Computed values

compound & space group & functional & result \\
\hline
CaCu4O3 & Pmma & r2SCAN meta-GGA & ΔH$_f$ -1.2 eV/atom \\
V$_5$RuGa$_2$ & P$\bar{4}$m2, #115 & r2SCAN meta-GGA & elastic tensor component C$_{11}$ 347 GPa; elastic tensor component C$_{12}$ 126 GPa; elastic tensor component C$_{13}$ 124 GPa; elastic tensor component C$_{33}$ 384 GPa; elastic tensor component C$_{44}$ 78.0 GPa; elastic tensor component C$_{66}$ 67.2 GPa \\